brookite titania(021) slab [No. 61], terminated by 2 O over Ti2O by DFT-r2SCAN -> surface relaxation Δz of the outer O atoms (relative to the slab center, outward positive) -0.05 Å
calcium indium silicide (Ca4InSi) [No. 15] by DFT-r2SCAN -> ε1 at 633 nm -6.6, imaginary relative permittivity (2nk) at 633 nm 13